Computed values

At the PBE level, LaSb2As3 [P-6m2] shows a cell volume V of 161.1 Å³ and a number of atoms in the cell of 6.
According to HSE06, SrAuBi [P-6m2] has a cell volume V (3 atoms) of 92.40 Å³.
According to r2SCAN, RbBa2Nb3O10 [P1] has a cell volume V (Z = 1) of 234.4 Å³.
At the PBEsol level, Cs4HfSnCl12 [R-3m] shows a cell volume V (hexagonal axes) of 1660 Å³ and a number of formula units Z of 3.
According to LDA, K4Na2AsSb [P-6m2] has a cell volume V of 257.6 Å³ and a number of atoms in the cell of 8.
At the r2SCAN level, InAlPAs [Pmm2] shows a cell volume V (4 atoms) of 96.61 Å³.
At the HSE06 level, IrIn2BiO8 [Cmmm] (remark: not the ground state) shows a cell volume V of 300.4 Å³, a number of formula units Z of 2 and a volume per atom of 12.52 Å³.
According to r2SCAN, SrNb2S4 [Imm2] has a cell volume V of 298.1 Å³ and a number of atoms in the cell of 14.
At the r2SCAN level, TiTaGaC [P-3m1] shows a cell volume V (Z = 2) of 111.2 Å³.
According to HSE06, Li2BaSrSb2 [P-3m1] has a cell volume V of 178.8 Å³, a number of formula units Z of 1 and a volume per atom of 29.80 Å³.
At the PBEsol level, Si3Ge5 [P-43m] shows a cell volume V of 172.9 Å³ and a number of atoms in the cell of 8.
At the r2SCAN+rVV10 level, GaZrS3 [R3m] shows a cell volume V (hexagonal axes) of 669.3 Å³ and a number of formula units Z of 6.
At the PBEsol level, B2 AlRu [Pm-3m] shows a cell volume V (Z = 1) of 26.35 Å³.
According to PBEsol, Mo4TiN5 [R-3m] has a cell volume V (hexagonal axes) of 291.0 Å³ and a number of formula units Z of 3.
At the HSE06+D3 level, TiCl2 [R3m] shows a cell volume V (hexagonal axes, 9 atoms) of 171.9 Å³ and a volume per atom of 19.10 Å³.
According to PET-MAD-S 1.6 (machine-learned potential), ZrNbC2 [R-3m] has a cell volume V (hexagonal axes, 12 atoms) of 144.5 Å³.
According to r2SCAN+D3(BJ), orthorhombic SrZrO3 [Pnma] has a cell volume V of 275.3 Å³ and a number of formula units Z of 4.
At the r2SCAN+rVV10 level, Th2OsSn [Fm-3m] shows a cell volume V of 404.3 Å³ and a number of formula units Z of 4.
According to r2SCAN+rVV10, Hf2As3Se [P4mm] has a cell volume V of 113.6 Å³, a number of formula units Z of 1 and a volume per atom of 18.94 Å³.
According to optB88-vdW, K3Ta2SbO9 [P-3m1] has a cell volume V (15 atoms) of 193.5 Å³.
According to r2SCAN, Nb3WO8 [Cmmm] has a cell volume V (24 atoms) of 278.9 Å³.
According to r2SCAN, ZrV3C4 [Pm-3m] has a cell volume V (Z = 1) of 80.27 Å³.
According to r2SCAN, TiTa2C3 [P-3m1] has a cell volume V (Z = 1) of 64.80 Å³.
At the r2SCAN level, Cu4Sn3Ge [P-6m2] shows a cell volume V of 142.3 Å³, a number of atoms in the cell of 8 and a volume per atom of 17.79 Å³.